- CsUTe2F [P21/m]: HSE calculated least direct gap 1.80 eV
- AgScTe2 [P-421m]: HSE calculated least direct gap 1.04 eV, calculated band gap with spin-orbit coupling 0.91 eV, calculated least direct gap with spin-orbit coupling 0.95 eV
- MgVO2 [I41/amd]: r2SCANh calculated least direct gap 3.62 eV, density 4.64 g/cm³
- EuSnI4 [C2/m]: HSE calculated least direct gap 2.49 eV